Computed values

Calculations on Na2AgSbCl6 (R3) with r2SCAN+rVV10 yield a unit cell volume (hexagonal axes) of 754.8 Å³, a number of atoms in the cell of 30 and a volume per atom of 25.16 Å³.
Calculations on orthorhombic BeScAlS4 (Pnma, #62) with r2SCANh yield a unit cell volume (28 atoms) of 544.0 Å³.
With r²SCAN, we obtain for hexagonal RaH2 (P63/mmc, #194) a unit cell volume (Z = 2) of 113.8 Å³ and a volume per atom of 18.96 Å³.
Calculations on Li2CaSiO4 (I-42m) with r²SCAN yield a unit-cell volume of 163.4 Å³ and a number of atoms in the cell of 16.
With GGA-PBE, we obtain for NaOCN (Pnma) a volume of the unit cell of 233.4 Å³ and a number of atoms in the cell of 16.
Calculations on hexagonal InP (P63/mmc, #194) with r²SCAN yield a volume of the conventional unit cell (Z = 2) of 84.25 Å³.
Calculations on SnSe2 (I-42d) with r²SCAN yield a cell volume V of 390.0 Å³, a number of formula units Z of 4 and a volume per atom of 32.50 Å³.
Calculations on TiNb4Mo5 (P4/mmm) with LDA yield a unit cell volume (10 atoms) of 158.7 Å³ and a volume per atom of 15.87 Å³.
Calculations on rhombohedral Al2Pt3Cu2 (R3m, #160) with EAM (force field) (remark: doubtful: it relaxed to a cell whose proportions differ from the given one's by over 8%) yield a volume of the conventional unit cell (hexagonal axes) of 301.4 Å³ and a number of atoms in the cell of 21.
With GGA-PBEsol, we obtain for monoclinic Sc2Rh3Ge5 (C2/c, #15) a unit-cell volume of 664.4 Å³ and a number of atoms in the cell of 40.
With r²SCAN, we obtain for Y2HfSiO7 (Cm) a unit cell volume (Z = 2) of 319.4 Å³.
With r²SCAN, we obtain for triclinic Mg4ZrN4 (P-1, #2) a conventional cell volume (18 atoms) of 230.2 Å³.